Calculated properties

SiGe5N8 (space group R-3m) was studied in DFT (PBE), where its cell volume V (hexagonal axes) equals 417.1 Å³ and its number of atoms in the cell equals 42.